Calculated properties

compound & symmetry & system & functional & result \\
\hline
La$_2$Zn$_3$Ga$_5$ & P$\bar{4}$m2 & - & r2SCAN & occupation n_4s per Ga atom 1.1; gallium 4s band centre (filled states only, Fermi level at zero) -6.66 eV; occupation n_4p per Ga atom 2.3; gallium 4p band centre (filled states only, Fermi level at zero) -3.32 eV \\
hcp Co & - & (0001) surface plane, Co termination above Co & r2SCAN & outward relaxation of surface Co atoms relative to the slab center -0.02 Å \\
high-temperature BaGeO$_3$ & - & Sb substitutional on Ge & r2SCAN with HSE06 band edges & ZPL for capture of a valence-band hole (initial charge state 0) 3.50 eV; Franck–Condon shift for hole capture at charge 0 1.88 eV; ⟨ħω⟩ (h⁺ capture, initial q = 0) 47 meV; lower bound to the Huang-Rhys S factor for hole capture at a centre in charge state 0 40.1; classical barrier ΔE$_b$ for non-radiative hole capture in the 0 charge state 0.35 eV; PL peak position for radiative hole capture by the 0 charge state 1.62 eV \\
K2AgNbS4 & Fddd & electrons & HSE06 + SOC & Seebeck coefficient at 300 K and a carrier concentration of 1e+18 cm⁻³ -690 uV/K; Seebeck coefficient at 300 K and a carrier concentration of 1e+19 cm⁻³ -492 uV/K; Seebeck coefficient at 300 K and a carrier concentration of 1e+20 cm⁻³ -296 uV/K; Seebeck coefficient at 300 K and a carrier concentration of 1e+21 cm⁻³ -110 uV/K \\